Simulation summary

According to r²SCAN+rVV10, LaMg3As3 [R-3] has an E(VB) − E(VB−1) of 0.13 eV.

At the r²SCAN with HSE06 band edges level, a Pt_i center in Mg2O8Pt3 [C2/m, no. 12] (remark: further charges may be stable) shows a ZPL (e⁻ capture at q = +2) of 1.69 eV, a Franck–Condon shift for electron capture at charge +2 of 0.29 eV, an average phonon energy for electron capture in charge state +2 of 60 meV, a lower bound to the Huang-Rhys S factor for electron capture at a centre in charge state +2 of 4.8, a classical activation energy for non-radiative electron capture by a centre of charge +2 of 1.72 eV and a peak photon energy emitted if electron capture by the +2 charge state is radiative of 1.40 eV.

According to r²SCAN+DMFT at 600 K, Mg6NaNiO8 [I4/mmm, no. 139] (double counting: following, bands: r2scan, kelvin: 600) has a proportion of states on the magnetic ions at the poorer edge of the DMFT band gap, defined as 0 if the gap is absent or set by a broad band of 50 %.

At the r²SCAN+rVV10 level, Co2RuSc8 [C2/m, no. 12] shows a rigidity modulus of 28 GPa and a Young modulus of 76 GPa.

At the r²SCAN+rVV10 with HSE06 band edges level, the Rh(111)/LaInO3(100) (orthorhombic perovskite structure) interface shows a Φ_Bn of 1.85 eV.

According to r²SCAN+rVV10, Rb2S2SeSi [C2/m, no. 12] has a m_e* (DOS) of 1.1 m0, an effective density of states in the conduction band at 300 K of 2.7e+19 cm^-3, an energy offset of the second conduction band from the first of 0.76 eV, an effective mass (holes) of 1.9 m0, a hole DOS effective mass of 1.8 m0 and a hole effective density of states (Nv) at 300 K of 6.1e+19 cm^-3.

According to r²SCAN+U, Ca2MoNpO6 [P2_1/c, no. 14] has a m_e* (DOS) of 10 m0, an effective density of states in the conduction band at 300 K of 8.4e+20 cm^-3, a CB1–CB2 separation within the CBM spin channel of 0.00 eV, an energy separation to the opposite-spin conduction band minimum of 0.48 eV, an effective mass (holes) of 10 m0 and a hole DOS effective mass of 4.1 m0.

According to r²SCAN, Ga2MgRh4Sc [P4/mmm, no. 123] has a principal EFG component V_zz at the Sc site of -0.11 ×10²¹ V/m², a η_Q(Sc) of 0.00, a Sc quadrupolar coupling constant C_Q (absolute value) of 0.573 MHz, a highest-frequency Sc NQR line of 0.123 MHz, a principal EFG component V_zz at the Mg site of 0.05 ×10²¹ V/m² and a η_Q(Mg) of 0.00.

At the r²SCAN+rVV10 level, BiAuO2 [P21/m] shows a mean atomic volume of 17.1 Å^3/atom.

According to r²SCAN shifted to the HSE06 gap, Cs2F6NaNb [Fm-3m, no. 225] has a direct absorption coefficient at 589 nm of 0.00 per μm and a limiting efficiency of a 0.5-micrometre-thick solar cell based on the direct absorption spectrum of 0.0 %.

According to r²SCAN, Yb2Co3Ga9 [Cmcm] has a formation energy per atom of -0.40 eV/atom.

At the r²SCAN+rVV10 level, Ge3Ni2O8 [C2/m, no. 12] (remark: doubtful) shows a reciprocal of the direction-averaged inverse hole effective mass of 1.848 m0.

According to r²SCAN, MgRuTaO6 [P42nm] has a bulk modulus of 196 GPa.

According to rMS-RPBEl, AuGaYZn2 [I-4m2, no. 119] has a density of states N(E) averaged over approximately E_F ± 0.2 eV of 0.464 states/eV per atom.

At the r²SCAN level, C on O's site next to Si on Hf's site in monoclinic HfO2 [P21/c] shows a transition level ε(+4/+3) measured from the VBM of 1.73 eV, a transition level ε(+3/+2) measured from the VBM of 1.91 eV and a transition level ε(+2/-2) measured from the VBM of 2.59 eV.

According to r²SCAN, cubic potassium tantalate (remark: doubtful: two programs disagree under PBEsol) has a median optical transition energy E_med of 6.663 eV.

At the DFT-LDA level, Al2IrMo5 [P-4m2, no. 115] shows a density of states N(E) averaged over approximately E_F ± 0.2 eV of 0.646 states/eV per atom.

At the r²SCAN+U level, MoO8RbV2 [P-1, no. 2] shows a V quadrupolar coupling constant C_Q (absolute value) of 3.16 MHz, a highest-frequency V NQR line of 0.646 MHz, a principal EFG component V_zz at the Mo site of 5.19 ×10²¹ V/m², a η_Q(Mo) of 0.16, a Mo quadrupolar coupling constant C_Q (absolute value) of 2.76 MHz and a highest-frequency Mo NQR line of 0.824 MHz.

At the WC level, Ca2Mg5Si3 [P4mm] shows a mean atomic volume of 22.3 Å^3/atom.

According to r²SCAN, AsMgPt5 [P4/mmm, no. 123] has an orientation-averaged linear CTE (100 K) of 7.1 ppm/°C, an orientation-averaged linear CTE (200 K) of 9.2 ppm/°C, an orientation-averaged linear CTE (300 K) of 9.8 ppm/°C, an orientation-averaged linear CTE (400 K) of 10.0 ppm/°C, an orientation-averaged linear CTE (500 K) of 10.1 ppm/°C and an orientation-averaged linear CTE (700 K) of 10.3 ppm/°C.

At the r²SCAN+U level, alpha-mercuric chromate shows a formation energy per atom of -1.25 eV/atom.

At the r²SCAN+rVV10 level, Cs3F2H [I4/mmm, no. 139] shows a m_h* (ab plane) of 0.63 m0.

According to r²SCAN, AlSb2Ti6 [P-62m, no. 189] has a nearest-neighbour Ti–Al distance of 2.54 Å and a nearest-neighbour Ti–Sb distance of 2.76 Å.

According to r²SCAN, the (310) surface of InGa2N3 [Cmc21] (ending in InGa2N2 over N, from the bulk band edges) has a surface electron affinity (EA) of 4.31 eV.